Simulation summary

| Crystal | Space group | Case | Theory | Result |
|---|---|---|---|---|
| CdP₂ | I4₁22, No. 98 | - | DFT-r2SCAN | electron effective mass in the ab plane 0.97 m₀; electron effective mass along [001] 0.13 m₀ |
| FePtPdNi5 | P4/mmm | - | DFT (LDA) | N(E) within ~0.2 eV of EF 1.286 states/eV per atom; spin polarisation in the vicinity of the Fermi level -51.15 %; maximum local spin moment 2.767 Bohr magnetons |
| Sr₄RhTaO₈ | Cmmm, No. 65 | N_O, 8o, (x, y, z) = (0.25, 0, 0.25), allowed chemical potentials that most favor this defect | r2SCAN with HSE06 band edges | defect formation energy ΔHD,q (q = -1, EF = EV) 4.09 eV |
| GdSb₂O₄I | P4/mmm, No. 123 | - | DFT-HSE06 | calculated Eg 1.38 eV |